Computed values

[PBEsol+DMFT] PtTiGeSi (P4mm): electronic heat capacity coefficient γ = 7.540 mJ/(mol K²)
[PBEsol+DMFT] VFe2ZnN (P4/mmm) (remark: not the ground state): electronic heat capacity coefficient γ = 46.860 mJ/(mol K²)
[PBEsol+DMFT] monoclinic NbSe3 (P2_1/m): electronic heat capacity coefficient γ = 3.512 mJ/(mol K²)
[PBEsol+DMFT] tetragonal YTiGe (P4/nmm): electronic heat capacity coefficient γ = 8.313 mJ/(mol K²)
[PBEsol+DMFT] orthorhombic Ca2CoPdZn (Imm2): electronic heat capacity coefficient γ = 12.495 mJ/(mol K²)
[PBEsol+DMFT] tetragonal Rh8Co (I4/mmm), at 6 GPa: electronic heat capacity coefficient γ = 39.474 mJ/(mol K²)
[PBEsol+DMFT] Ca2LaPt2PdSn3 (Amm2): electronic heat capacity coefficient γ = 11.016 mJ/(mol K²)
[PBEsol+DMFT] orthorhombic Mg3HfTi2Pd6 (Cmmm): electronic heat capacity coefficient γ = 28.86 mJ/(mol K²)
[PBEsol+DMFT] Co4Ni3 (Immm): electronic heat capacity coefficient γ = 122.85 mJ/(mol K²)
[PBEsol+DMFT] tetragonal Co5Pt4(100) surface (I4/mmm), thickness t = 7.8 Å: electronic heat capacity coefficient γ = 306.72 mJ/(mol K²)
[PBEsol+DMFT] tetragonal LuRhAu2 (P4/mmm), at the lattice parameters of ScRhAu2: electronic heat capacity coefficient γ = 1.312 mJ/(mol K²)
[PBEsol+DMFT] monoclinic Co2Pd2Ni3 (Cm): electronic heat capacity coefficient γ = 238.56 mJ/(mol K²)
[PBEsol+DMFT] tetragonal TaTiSi (P4/nbm), periodic 2/2 multilayer: electronic heat capacity coefficient γ = 3.423 mJ/(mol K²)
[PBEsol+DMFT] MgWRh2 (P4/mmm): electronic heat capacity coefficient γ = 5.968 mJ/(mol K²)
[PBEsol+DMFT] tetragonal SrIrNiP2 (I-4m2): electronic heat capacity coefficient γ = 8.300 mJ/(mol K²)
[PBEsol+DMFT] orthorhombic Mo2WNi3P3 (Amm2): electronic heat capacity coefficient γ = 21.222 mJ/(mol K²)